{"formula": "Ba2Cu5F14", "sg": "C2/c", "case": "neutral F vacancy, site 8f at 0.03 0.07 0.64, F-rich", "xc": "r2SCAN", "formation enthalpy [eV]": 3.56}
{"formula": "LaNb2Al4", "sg": "I4/mmm", "xc": "r2SCAN", "elastic tensor component C11 [GPa]": 196, "elastic tensor component C12 [GPa]": 73.8, "elastic tensor component C13 [GPa]": 65.5, "elastic tensor component C33 [GPa]": 151, "elastic tensor component C44 [GPa]": 43.9, "elastic tensor component C66 [GPa]": 95.4}
{"formula": "Mg2NiAg", "sg": "Fm-3m", "xc": "EAM (force field)", "volume [Å^3/atom]": 18.3}
{"formula": "FrAgCu2TeSe", "sg": "C2/m", "case": "2 + 2 superlattice", "xc": "PBEsol", "volume [Å^3/atom]": 33.0}
{"formula": "LaCu3Al2", "sg": "P6/mmm", "xc": "HSE06", "lowest zone-centre optic mode frequency (negative when imaginary) [cm-1]": 44.04}
{"formula": "Sc4PtZn2Ga", "sg": "R-3m", "case": "(10-11) surface, terminated by a half layer of Ga, with Sc beneath", "xc": "r2SCAN", "azimuthally averaged tensile surface stress [N/m]": 1.1}
{"formula": "Fr3O4At", "sg": "Imm2", "xc": "r²SCAN+rVV10", "O 2p electron count per atom (filled states)": 5.0, "centroid of the occupied O 2p PDOS (E_VBM = 0) [eV]": -2.00, "At 6p electron count per atom (filled states)": 2.2, "centroid of the occupied At 6p PDOS (E_VBM = 0) [eV]": -4.93}
{"formula": "MgGaON", "sg": "Pca2_1", "xc": "r2SCAN", "maximum polar-mode LO frequency ωLO [cm-1]": 748}